{"compound": "monoclinic Cu₃Ba₂NaS₅", "space_group": "C2/m", "method": "revPBE+D3", "cell volume V [Å³]": 892.3, "number of formula units Z": 4}